First-principles data

Task: estimate the GGA-PBEsol result for tetragonal Al2RuW (space group P4/mmm, tetragonal).
Answer: minimum optical phonon frequency ω_min at the Γ point (imaginary modes negative) -74.37 cm-1

Q: What does HISS give for TaPt2Al (space group P4/mmm)?
A: The minimum optical phonon frequency ω_min at the Γ point (imaginary modes negative) is 90.05 cm-1.

Q: What does r²SCAN give for trigonal ordered ZnS0.5Te0.5 (space group P3m1, trigonal) ((11-20) in-plane biaxial strain of +2.4%)?
A: The minimum optical phonon frequency ω_min at the Γ point (imaginary modes negative) is 29.86 cm-1.

Q: What does GGA-PBEsol give for orthorhombic Au2KRbSeS (space group Amm2, orthorhombic)?
A: The minimum optical phonon frequency ω_min at the Γ point (imaginary modes negative) is 23.16 cm-1, the ⟨ε_∞⟩ is 4.855 and the isotropically averaged refractive index n(λ → ∞) is 2.204.

Task: estimate the HSE result for tetragonal CuIr2Sc3 (space group P4/mmm, tetragonal).
Answer: minimum optical phonon frequency ω_min at the Γ point (imaginary modes negative) 82.58 cm-1

Q: What does HSE06+D3 give for orthorhombic trifluorosilane (space group Cmc21, orthorhombic) (pressurized to 4.5 GPa)?
A: The minimum optical phonon frequency ω_min at the Γ point (imaginary modes negative) is 72.68 cm-1.

Task: estimate the GGA-PBEsol result for trigonal Al2LaSi2 (space group P-3m1, trigonal) ((0001) in-plane biaxial strain of +2%).
Answer: minimum optical phonon frequency ω_min at the Γ point (imaginary modes negative) 129.0 cm-1

Task: estimate the HSE result for orthorhombic CuLi4NI2 (space group Immm, orthorhombic).
Answer: minimum optical phonon frequency ω_min at the Γ point (imaginary modes negative) 55.09 cm-1

Q: What does r²SCAN give for ordered Hf0.5Zr0.5O2 (space group Pc, monoclinic)?
A: The minimum optical phonon frequency ω_min at the Γ point (imaginary modes negative) is 108.8 cm-1.

Q: What does PET-OMat-S (machine-learned potential) give for tetragonal Ga2Pt2Ca (space group I4/mmm, tetragonal)?
A: The minimum optical phonon frequency ω_min at the Γ point (imaginary modes negative) is 82.48 cm-1.

Q: What does MACE-MPA-0 (machine-learned potential) give for YAl2 (space group P6/mmm) (-1% biaxial strain in the (0001) plane)?
A: The minimum optical phonon frequency ω_min at the Γ point (imaginary modes negative) is 141.5 cm-1.

Task: estimate the GGA-PBEsol result for rhombohedral TeSeO6 (space group R-3, rhombohedral) (under uniaxial strain of +1.2% in the [0001] direction).
Answer: minimum optical phonon frequency ω_min at the Γ point (imaginary modes negative) 204.4 cm-1

Task: estimate the r2SCAN+D3(BJ) result for triclinic AuZrCl6 (space group P-1, triclinic).
Answer: minimum optical phonon frequency ω_min at the Γ point (imaginary modes negative) 55.06 cm-1

Task: estimate the r²SCAN result for tetragonal Ga3Ir4Ge (space group P4/mmm, tetragonal).
Answer: minimum optical phonon frequency ω_min at the Γ point (imaginary modes negative) 54.47 cm-1

Q: What does PET-OMat-S (machine-learned potential) give for Ti3Sb (space group Cmcm)?
A: The minimum optical phonon frequency ω_min at the Γ point (imaginary modes negative) is -47.35 cm-1.

Task: estimate the HSE result for BaAsF (space group Cmcm) (-2% biaxial strain in the (001) plane).
Answer: minimum optical phonon frequency ω_min at the Γ point (imaginary modes negative) 78.91 cm-1

Q: What does GGA-PBEsol give for monoclinic Au2BaSiSe2Te2 (space group C2, monoclinic) (fixed BaAg2SiSe2Te2 cell)?
A: The minimum optical phonon frequency ω_min at the Γ point (imaginary modes negative) is 13.90 cm-1.

Q: What does DFT-LDA give for monoclinic PtSBr2 (space group P21/m, monoclinic) ((100) in-plane biaxial strain of +2%)?
A: The minimum optical phonon frequency ω_min at the Γ point (imaginary modes negative) is 49.72 cm-1.

Task: estimate the GGA-PBEsol result for Ta3PbC (space group Cmcm).
Answer: minimum optical phonon frequency ω_min at the Γ point (imaginary modes negative) 71.72 cm-1

Q: What does SevenNet-l3i5 (machine-learned potential) give for tetragonal RhCo4 (space group I4/m, tetragonal) ((001) in-plane biaxial strain of +1%)?
A: The minimum optical phonon frequency ω_min at the Γ point (imaginary modes negative) is 146.2 cm-1.

Task: estimate the GGA-PBEsol result for cubic La2SrO4 (space group Fd-3m, cubic).
Answer: minimum optical phonon frequency ω_min at the Γ point (imaginary modes negative) 61.04 cm-1

Q: What does GGA-PBEsol give for trigonal Pd2Pt7 (space group P-31m, trigonal)?
A: The minimum optical phonon frequency ω_min at the Γ point (imaginary modes negative) is 73.61 cm-1.

Q: What does GGA-PBEsol give for tetragonal BiHgLaO (space group P4/nmm, tetragonal)?
A: The minimum optical phonon frequency ω_min at the Γ point (imaginary modes negative) is 34.91 cm-1.

Task: estimate the GGA-PBEsol result for rhombohedral ZnHgMg2Se4 (space group R3m, rhombohedral).
Answer: minimum optical phonon frequency ω_min at the Γ point (imaginary modes negative) 21.47 cm-1, orientation-averaged phonon thermal conductivity at room temperature 2.404 W m-1 K-1, κ_lat ⊥ c at room temperature 3.189 W m-1 K-1 and direction-averaged lattice contribution to the thermal conductivity at room temperature with every element isotopically pure 2.468 W m-1 K-1

Q: What does r²SCAN give for rhombohedral Sn2CuBa (space group R-3m, rhombohedral)?
A: The minimum optical phonon frequency ω_min at the Γ point (imaginary modes negative) is 74.95 cm-1, the basal-plane resistivity due to electron-phonon scattering at room temperature is 21.59 μΩ·cm, the c-axis resistivity due to electron-phonon scattering at room temperature is 37.17 μΩ·cm, the λ_e-ph is 0.329 and the mean free path l_e of conduction electrons at room temperature is 10.24 nm.

Q: What does r²SCAN give for hexagonal Ti5Mg (space group P-6m2, hexagonal) (pressurized to 5 GPa)?
A: The minimum optical phonon frequency ω_min at the Γ point (imaginary modes negative) is 46.98 cm-1.

Task: estimate the GGA-PBEsol result for cubic AlAgPtW (space group F-43m, cubic).
Answer: minimum optical phonon frequency ω_min at the Γ point (imaginary modes negative) 97.46 cm-1

Task: estimate the GGA-PBEsol result for TiV2MoS6 (space group R3).
Answer: minimum optical phonon frequency ω_min at the Γ point (imaginary modes negative) 104.4 cm-1

Task: estimate the SevenNet-0 (machine-learned potential) result for MoCo2 (space group Fd-3m).
Answer: minimum optical phonon frequency ω_min at the Γ point (imaginary modes negative) 40.33 cm-1

Task: estimate the r²SCAN result for monoclinic Al2S2Se (space group Cc, monoclinic) (fixed Ga2S2Se cell).
Answer: minimum optical phonon frequency ω_min at the Γ point (imaginary modes negative) 76.54 cm-1, ⟨ε_∞⟩ 4.696 and isotropically averaged refractive index n(λ → ∞) 2.167

Q: What does GGA-PBEsol give for tetragonal cadmium indium selenide (space group I4/m, tetragonal)?
A: The minimum optical phonon frequency ω_min at the Γ point (imaginary modes negative) is 49.54 cm-1.

Task: estimate the DFT-LDA result for hexagonal CuScSi (space group P63/mmc, hexagonal).
Answer: minimum optical phonon frequency ω_min at the Γ point (imaginary modes negative) -172.1 cm-1